Calculated properties

At the r2SCAN+rVV10 level, P6/mmm AlB2(0001) on F-43m AlP(110) shows a d_min (film–substrate) of 2.00 Å and an interface dipole barrier of 1.37 eV. At the r2SCAN+U level, Ag2NiInF7 (space group Imma) shows an E_above_hull of 12 meV per atom and a calculated density of 5.59 g/cc.